Simulation summary

Calculations on ZnTeO₄ in Pnc2, No. 30 with r2SCAN shifted to the HSE06 gap yield a computed E_onset − E_g of 0.73 eV, an optical absorption edge at 10 μm⁻¹ (direct transitions only) of 3.95 eV, a direct absorption coefficient at 589 nm of 0.00 per μm and an ideal PCE at 0.5 μm absorber thickness (direct transitions only) of 5.9 %.